First-principles data

compound	space group	theory	remark	result
Li5Ni2NbO8	No. 7	r²SCAN	-	unit cell volume 280.3 Å³; number of atoms in the cell 32; volume per atom 8.760 Å³
HfZrCo2Zn	No. 44	HSE	-	cell volume V (10 atoms) 153.8 Å³
HgSnAs	C2	PET-OMat-S (machine-learned potential)	-	cell volume 344.5 Å³; number of atoms in the cell 12
diamond-cubic germanium	-	r2SCAN+rVV10	-	volume of the conventional unit cell (8 atoms) 180.7 Å³
Cs2PoCl2Br4	I4/mmm	HSE	-	unit cell volume (Z = 2) 697.5 Å³
Ba2AlPSe6	P4/mmm	PET-OMat-S (machine-learned potential)	-	unit-cell volume (10 atoms) 260.3 Å³
Nb3Co3Ir2	Pmmm	r²SCAN	-	cell volume 113.3 Å³; number of formula units Z 1
Fe2Co3Pd3	No. 166	SevenNet-0 (machine-learned potential)	-	unit-cell volume (hexagonal axes, Z = 3) 313.2 Å³
SrMg2As2	P-3m1	MACE-MPA-0 (machine-learned potential)	-	volume of the conventional unit cell (5 atoms) 127.1 Å³
D023-vanadium trialuminide	-	r²SCAN	-	volume of the conventional unit cell 231.8 Å³; number of atoms in the cell 16
ZrMoO5	No. 6	GGA-PBEsol	-	conventional cell volume 94.73 Å³; number of formula units Z 1
Sr	Fm-3m	AM05	-	unit cell volume 213.2 Å³; number of atoms in the cell 4
Ta5Ge3	No. 140	GGA-PBEsol	-	unit cell volume (32 atoms) 520.1 Å³
NpI3	P63/m	HISS	not the ground state	unit cell volume (8 atoms) 309.8 Å³; volume per atom 38.72 Å³
PrSmO2Cl2	No. 99	r²SCAN	-	unit cell volume 110.9 Å³; number of atoms in the cell 6
NiCuIn	No. 74	GGA-PBEsol	-	unit cell volume (Z = 4) 194.1 Å³
LaTeF	No. 129	r²SCAN	-	unit cell volume (6 atoms) 142.3 Å³; volume per atom 23.71 Å³
Hf3Si2	P4/mbm	r²SCAN	-	unit cell volume (Z = 2) 179.3 Å³
orthorhombic antiperovskite Ca3NAs	-	SevenNet-0 (machine-learned potential)	-	unit cell volume 435.3 Å³; number of atoms in the cell 20; volume per atom 21.76 Å³
RbPbTbBr6	P-31c	r2SCAN+rVV10	-	conventional cell volume (18 atoms) 695.3 Å³
Co2Cu2Ni3	No. 8	r²SCAN	-	volume of the unit cell (Z = 2) 152.5 Å³; volume per atom 10.89 Å³
Ag6ZnGa	No. 123	r²SCAN	-	unit-cell volume 134.2 Å³; number of atoms in the cell 8
Zr2VPdN	No. 123	r²SCAN	-	unit cell volume (Z = 1) 78.55 Å³
BaNi3O6	No. 12	r²SCAN	-	cell volume (20 atoms) 260.0 Å³
ScIrF6	No. 148	r²SCAN	-	unit cell volume (hexagonal axes) 323.3 Å³; number of formula units Z 3
Y6SnSi2Te3	No. 12	r2SCAN+rVV10	-	cell volume V 674.9 Å³; number of formula units Z 2
Ba2ZrTiO6	No. 123	MACE-MPA-0+D3(BJ) (machine-learned potential)	-	unit cell volume 140.5 Å³; number of formula units Z 1; volume per atom 14.05 Å³
4Hb-tantalum(IV) sulfide	-	r2SCAN+D3(BJ)	-	volume of the unit cell 230.3 Å³; number of atoms in the cell 12; volume per atom 19.19 Å³
Er4GaS2	No. 63	r²SCAN	-	volume of the conventional unit cell (28 atoms) 642.6 Å³
Ca2AgGa7	No. 115	r²SCAN	-	unit cell volume 198.0 Å³; number of formula units Z 1
CdHg3SSe3	Amm2	Stillinger-Weber (force field)	-	cell volume 436.2 Å³; number of formula units Z 2; volume per atom 27.26 Å³
chromium diphosphide	No. 12	r²SCAN	-	conventional cell volume (Z = 4) 150.2 Å³